When Fe₆IrAl (R3̄m, no. 166) is calculated with r²SCAN+rVV10, the magnetization M is 2.1 μB per atom.
We ran HSE06 on CsPuHCl₆ (P1, no. 1) and found that its calculated Eg (direct) is 2.74 eV.
We ran r²SCAN on ZrCu₉In₂ (R3̄m, no. 166) and found that its volume per atom is 14 Å3/atom.
We ran HSEsol on SnPbSeTe (Pmc2₁, no. 26) and found that its calculated minimum direct band gap is 0.771 eV.
We ran r²SCAN with HSE06 band edges on antisite Mg on the Te sublattice in MgTeO₄ (P2/c, no. 13) (in equilibrium with the phases into which the crystal would decompose) (remark: further charges may be stable) and found that its energy of defect formation with the Fermi level at the gap centre is 6.36 eV.
We ran r²SCAN+rVV10 on RbTlCaCl₄ (I4mm, no. 107) and found that its hull distance is 53 meV/atom, its cohesive energy of the solid is 3.70 eV/atom, its mass density is 3.51 g/cm3 and its E_form (SOC) is -2.156 eV/atom.
When K₂GeSe₂S (C2/m, no. 12) is calculated with r²SCAN+rVV10, the calculated E_gap is 2.1 eV.
We ran r²SCAN with spin–orbit coupling on holes in Ag₂BeSnS₄ (I4̄, no. 82) and found that its maximum PF/τ at 300 K is 31 ×10¹⁰ W/(m K² s), its maximum PF/τ at 600 K is 47 ×10¹⁰ W/(m K² s) and its maximum PF/τ at 900 K is 51 ×10¹⁰ W/(m K² s).
When sarcopside-type Co₃(PO₄)₂ (at 300 K) is calculated with r²SCAN+U, the lattice contribution to the thermal conductivity along a within one grain of size 100 nm is 3.0 W/m·K, the intragranular κ_lat along the b axis (grain size 100 nm) is 3.9 W/m·K and the κL along c in a single 100 nm grain is 2.9 W/m·K.
When NdRhSi3 (I4mm) is calculated with r²SCAN (remark: metallic, and in good metals electrons carry most of the heat), the electronic thermal conductivity κe at 300 K estimated using the Wiedemann-Franz law is 25 W/m·K, the Pugh's ductility index (B/G) is 1.98, the longitudinal wave velocity is 5.80 km s⁻¹, the transverse speed of sound is 3.19 km s⁻¹, the mean sound speed is 3.55 km s⁻¹, the Debye temperature θD is 407 K and the minimum lattice thermal conductivity κ_min is 1.0 W/m·K.
When YPt2B (P6222) is calculated with r²SCAN, the magnetization M is 0.0 μB per atom.
When Ca₃Ir₂Cu₂Si₄ (Immm, no. 71) is calculated with r²SCAN (remark: metallic, and in good metals electrons carry most of the heat), the Pugh's ductility index (B/G) is 1.67, the longitudinal wave velocity is 5.60 km s⁻¹, the transverse speed of sound is 3.24 km s⁻¹, the mean sound speed is 3.59 km s⁻¹, the Debye temperature θD is 406 K and the minimum lattice thermal conductivity κ_min is 0.97 W/m·K.